With r²SCAN, we obtain for Ca2HgNAs in P4/mmm an atomic volume of 20.4 A^3/atom.

Calculations on CaCo(CO3)2 in R-3 with r2SCAN+U yield a K_0 of 105 GPa.

When CdS0.6Te0.4 (alloy) is measured, the optical gap is 1.54 eV (film, direct allowed transition, Tauc plot). With HSE06, we obtain for ordered CdS0.6Te0.4 in I-4m2 ([001] axis strained by -2.25%, remaining dimensions unchanged) a computed energy band gap of 1.43 eV.

With r2SCAN+rVV10, we obtain for the strontium calcium silver nitride Sr2CaAgN in P4/mmm an ω_p of 3.35 eV, an rms band velocity at the Fermi level of 4.59 ×10⁵ m/s, an interconnect figure of merit ρλ of 21.9 ×10⁻¹⁶ Ω m², an ω_p,min of 3.22 eV, a maximum plasma frequency of 3.41 eV and a product of resistivity and electron mean free path along the most favourable axis of 21.6 ×10⁻¹⁶ Ω m².

With Boltzmann equation in PET-MAD, on a structure that the potential relaxed and DFT didn't, we obtain for Cu1 O3 P1 in P212121 (temperature: 300) a mean LTC at 300 K (phonon Boltzmann equation, machine-learned force field) of 1.41 W/mK, a BTE-calculated κ_latt in the direction of easiest heat flow at 300 K (ML interatomic potential) of 1.74 W/mK, a lattice thermal conductivity along the least conductive direction at 300 K (BTE, machine-learned potential) of 1.11 W/mK, a ratio of maximum to minimum directional lattice thermal conductivity at 300 K from the Boltzmann transport equation with a machine learning interatomic potential of 1.57, a directionally averaged lattice thermal conductivity κ_L of the isotopically pure crystal at 300 K from the phonon BTE with an ML potential of 1.41 W/mK and an average phonon linewidth-to-frequency ratio at 300 K from the Boltzmann transport equation with a machine-learned interatomic potential of 3.40 %.

Calculations on CaZn2Al6 intermetallic in P4/mmm with r²SCAN yield an atomic volume of 17.7 A^3/atom.

Calculations on NbTe in P63/mmc with LDA (remark: without LO-TO splitting) yield a highest optical phonon frequency at Γ of 216 cm⁻¹.

Calculations on holes in La2ReO5 in I4/m with HSE06 + spin-orbit coupling yield a Seebeck coefficient at 300 K and a carrier concentration of 1e+18 cm⁻³ of 750 uV/K, a Seebeck coefficient at 300 K and a carrier concentration of 1e+19 cm⁻³ of 551 uV/K, a Seebeck coefficient at 300 K and a carrier concentration of 1e+20 cm⁻³ of 352 uV/K and a Seebeck coefficient at 300 K and a carrier concentration of 1e+21 cm⁻³ of 145 uV/K.

With r²SCAN, we obtain for CaMgF4 in C2/c a splitting of the top two valence bands of 0.03 eV.

Calculations on neutral V_Nb in NbZn16 intermetallic in Cmcm (Nb-rich regime) with r²SCAN yield a formation energy before relaxation of 2.25 eV and a change in net magnetic moment of 0.0 μB.

Calculations on Al_i in half-Heusler LiAlGe with r2SCAN with HSE06 band edges (remark: further charges may be stable) yield an E(0/1+) - E_VBM of 0.40 eV and a donor ionization energy (0/1+) of 0.01 eV.

With r2SCAN with HSE06 band edges, we obtain for Mn_Sb in Ba4 Na1 O12 Sb3 in Im-3m an E(1+/2+) - E_VBM of 0.33 eV, an E_CBM - E(1+/2+) of 3.25 eV, an E(0/1+) - E_VBM of 1.04 eV, a donor ionization energy (0/1+) of 2.54 eV, an acceptor ionization energy (1-/0) of 1.67 eV and an E_CBM - E(1-/0) of 1.91 eV.

With r2SCAN+rVV10, we obtain for F6 Hg3 Pa1 Se2 in C2/m an electron effective mass of 7.50 m0.

Calculations on Sr6ZrO8 in Fm-3m with r²SCAN yield a κ_lat along the a axis at 300 K from the phonon Boltzmann equation in r2SCAN of 4.79 W/mK, a lattice contribution to the thermal conductivity along b at 300 K (Boltzmann transport, r2SCAN meta-GGA) of 4.79 W/mK, a c-axis lattice thermal conductivity at 300 K from the Boltzmann transport equation with r2SCAN of 4.79 W/mK, a r2SCAN BTE mean free path Λ_50 at 50% thermal conductivity accumulation at 300 K of 48.2 nm, a directionally averaged lattice thermal conductivity κ_l at 300 K for a monoisotopic composition (Peierls–Boltzmann equation, r2SCAN) of 4.80 W/mK and a 4ph scattering rate Γ_4ph normalised by the total rate for heat-carrying modes at 300 K (BTE with r2SCAN force constants) of 6.0 %.

Calculations on the cobalt nickel silicide Co9Ni2Si26 in P-3m1 with r²SCAN yield an energy above the convex hull of competing phases of 28 meV per atom, an atomization energy per atom of 5.02 eV atom⁻¹ and a total DOS at the Fermi energy of 0.25 per eV per atom.

Calculations on O_i in ordered Mg0.75Zn0.25O in P-43m (growth conditions giving the lowest defect formation energy) with r2SCAN with HSE06 band edges (remark: further charges may be stable) yield a formation energy at the VBM for charge state +1 of 1.74 eV, a formation energy at the VBM for charge state 0 of 2.55 eV, a formation energy at the VBM for charge state -1 of 6.33 eV and a formation energy at the VBM for charge state -2 of 10.11 eV.